| compound | symmetry | method | unit-cell volume [Å³] | number of atoms in the cell | volume per atom [Å³] |
|---|---|---|---|---|---|
| Pd4AgAl5 | P4/mmm | DFT-r2SCAN | 145.7 | 10 | 14.57 |